When the HfN-gated stack (high-k: 2.1 nm HfO2, IL: 0.5 nm SiO2) with the O plane co-doped with 2 C and 1 N is calculated with Tsu-Esaki tunnelling with the PBEsol/HSE06 barrier and PBEsol band mass, the log10 of the gate leakage is -3.52 A/cm².